Crystal; Space group; Functional; Result
orthorhombic Si₄GeSn₃; Cmm2, #35; HSE06; cell volume V (16 atoms) 407.1 Å³
tetragonal HgInAs₂; I4̄2d, #122; PBE; "cell volume V 470.1 Å³; number of formula units Z 4; volume per atom 29.38 Å³"
hexagonal Zr₂₇AsTe₂₆; P6̄m2, #187; r²SCAN; "cell volume V 1302 Å³; number of formula units Z 1"
β-Nb2C; P-31m; r2SCAN+rVV10; "cell volume V 125.7 Å³; number of formula units Z 3"
triclinic AgMgF₆; P1̄, #2; r²SCAN; cell volume V (8 atoms) 99.12 Å³
tetragonal yttrium nickel borocarbide; I4/mmm, #139; PBEsol; "cell volume V 126.6 Å³; number of formula units Z 2"
ordered spinel NiMn₃O₈; -; r2SCAN+U; cell volume V (Z = 4) 513.6 Å³
cubic Si₄Ge₃C; P4̄3m, #215; SevenNet-0 (machine-learned potential); "cell volume V 147.3 Å³; number of atoms in the cell 8"
KNbO3; Pm-3m; PBEsol; "cell volume V 64.26 Å³; number of atoms in the cell 5"
Al3RhCo4Ir4; P2/m; PET-OMat-S (machine-learned potential); "cell volume V (Z = 1) 155.9 Å³; volume per atom 12.99 Å³"
tetragonal CaZrV₂O₈; I4̄m2, #119; HSE06; "cell volume V 300.4 Å³; number of formula units Z 2; volume per atom 12.52 Å³"
cubic CsKMnF₆; F4̄3m, #216; MACE-MPA-0 (machine-learned potential); "cell volume V 680.4 Å³; number of atoms in the cell 36"